Crystal	Space group	Theory	Result
LaO7Si2Y	#5	r2SCAN meta-GGA	volume of the conventional unit cell (Z = 2) 302.3 Å³
Cs2TiI6	Fm-3m	r²SCAN+rVV10	volume of the conventional unit cell (Z = 4) 1490 Å³